With r2SCAN, we obtain for half-Heusler TiPtGe a V/N of 17.6 Å³/atom. With SevenNet-l3i5 (machine-learned potential), we obtain for tetragonal Cs₄WO₅ (space group No. 79) a V/N of 25.1 Å³/atom. Calculations on monoclinic AgV₅O₁₃ (space group No. 12) (spin-unpolarized) with r2SCAN+U+rVV10 yield a V/N of 12.0 Å³/atom. With r2SCAN, we obtain for tetragonal RuIn₂ (space group No. 123) a V/N of 21.1 Å³/atom. Calculations on rhombohedral InGa₃BAs₅ (space group No. 160) with r2SCAN+SOC yield a V/N of 22.1 Å³/atom. With r2SCAN, we obtain for hexagonal Sm₃Ni₆Sb₅ (space group No. 174) a V/N of 20.0 Å³/atom. Calculations on rhombohedral CuAu₄Zn₂Sn (space group No. 166) with r2SCAN yield a V/N of 17.3 Å³/atom. With r2SCAN+rVV10, we obtain for monoclinic Ba₄UN₄ (space group No. 12) a V/N of 26.1 Å³/atom.